First-principles data

r2SCAN+rVV10 run on TlPuGe2Br8 in P-1, #2 finished: energy above hull = 72 meV/atom, cohesive energy = 3.20 eV/atom, density = 5.00 g/cm³, formation energy with spin-orbit coupling = -1.003 eV/atom
rVV10 run on GeInSbSe in P3m1, #156 finished: elastic constant C44 = 16.35 GPa, Poisson's ratio (Hill average) = 0.276
r2SCAN run on Zr2BS in R-3m, #166 finished: mean Bader charge (Zr) = 1.75 e, mean Bader charge (B) = -2.09 e, mean Bader charge (S) = -1.41 e
r2SCAN run on Gd2IrAl4Ge2 in I4/mmm finished: energy of formation = -0.84 eV/atom